* Zn$_{3}$P$_{2}$S$_{8}$ in P$\bar{4}$n2, electrons in the conduction band: r²SCAN + spin-orbit coupling thermoelectric power (TEP) at 900 K with doping of 1e+18 per cubic centimetre -667 μV K⁻¹, thermoelectric power (TEP) at 900 K with doping of 1e+19 per cubic centimetre -469 μV K⁻¹, thermoelectric power (TEP) at 900 K with doping of 1e+20 per cubic centimetre -274 μV K⁻¹, thermoelectric power (TEP) at 900 K with doping of 1e+21 per cubic centimetre -107 μV K⁻¹
* Ca$_{2}$CrN$_{3}$ in P$\bar{1}$, hole transport: HSE06 + spin-orbit coupling thermoelectric power (TEP) at 900 K with doping of 1e+18 per cubic centimetre 782 μV K⁻¹, thermoelectric power (TEP) at 900 K with doping of 1e+19 per cubic centimetre 583 μV K⁻¹, thermoelectric power (TEP) at 900 K with doping of 1e+20 per cubic centimetre 385 μV K⁻¹, thermoelectric power (TEP) at 900 K with doping of 1e+21 per cubic centimetre 184 μV K⁻¹